First-principles data

When AuKTe in Pmma is calculated with r2SCAN meta-GGA, the εs is 10.3.